First-principles data

| formula | symmetry | theory | formation energy relative to the convex hull [meV atom⁻¹] | atomization energy per atom [eV atom⁻¹] | total density of states (TDOS) at EF [per eV per atom] | bare electronic specific heat coefficient γ [mJ/(mol K²)] | crystallographic density Dx [g/cm3] | formation energy per atom including spin-orbit coupling [eV atom⁻¹] |
|---|---|---|---|---|---|---|---|---|
| La2Pd9Au | P4/mmm | r2SCAN meta-GGA | 74 | 4.56 | 0.60 | 17.0 | 11.29 | -0.543 |